## barium zirconium titanium oxide (Ba4Zr3TiO12) (space group P4/mmm), holes in the valence band
HSE06 + SOC results
Seebeck coefficient S at T = 600 K and doping concentration 1e+18 cm⁻³: 808 μV K⁻¹
Seebeck coefficient S at T = 600 K and doping concentration 1e+19 cm⁻³: 610 μV K⁻¹
Seebeck coefficient S at T = 600 K and doping concentration 1e+20 cm⁻³: 411 μV K⁻¹
Seebeck coefficient S at T = 600 K and doping concentration 1e+21 cm⁻³: 215 μV K⁻¹